Computed values

We ran HSE06+D3 on tetragonal As₃GaIn₂ (No. 119) and found that its net magnetic moment per f.u. is 0.00 Bohr magnetons.

When hexagonal CePdSi (No. 194) is calculated with DFT (r2SCAN), the total magnetization is 0.00 μB per formula unit.

When Cr2Co2C (C2/m) is calculated with DFT (PBEsol) (remark: doubtful; another spin order may be lower), the magnetic moment is 2.5 μB per formula unit.

We ran DFT (r2SCAN) on tetragonal KSe₄Tb (No. 125) (remark: 4f moments left out) and found that its total magnetization is 0.00 μB per formula unit.

When tetragonal Co₂MnPt₉ (No. 123) is calculated with DFT (PBEsol), the total spin moment is 9.86 μB per formula unit.

When beta1-potassium hexafluorouranate(IV) is calculated with TPSSh (remark: other calculations of this phase find no net moment), the total spin moment is 2.00 μB per formula unit.

We ran DFT (PBE) on monoclinic Co₅F₅NaO₃ (No. 8) (remark: not the ground state) and found that its magnetic moment per formula unit is 15.00 μB.

We ran DFT (r2SCAN) on rhombohedral Ca₃CoFeO₆ (No. 167) (remark: another spin order may be lower) and found that its magnetic moment per formula unit is 8.88 μB.

When MnRh2SeO8 (P2/m) is calculated with DFT (PBEsol) (remark: another spin order may be lower), the magnetic moment is 2.03 μB/formula unit.

When tetragonal CuFe₂S₄Ti (No. 112) is calculated with DFT (r2SCAN), the net magnetic moment is 0.02 μB per formula unit.

When La6FeTl2 (P-62m) is calculated with r²SCAN+rVV10, the magnetic moment per formula unit is 0.00 μB.

When FeCoIn (I4mm) is calculated with AM05 (remark: another spin order may be lower), the total magnetic moment per formula unit is 3.95 μB.